Calculated properties

crystal  symmetry  functional  result
TlIn2F7  Cmmm  HSE06 hybrid DFT  calculated smallest valence-to-conduction band separation at the same k-point 5.48 eV; calculated band gap with SOC 5.11 eV; calculated direct band gap with SOC 5.41 eV
gallium selenide Ga4Se3  No. 58  HSE06 hybrid DFT  calculated smallest valence-to-conduction band separation at the same k-point 1.21 eV; calculated band gap with SOC 1.20 eV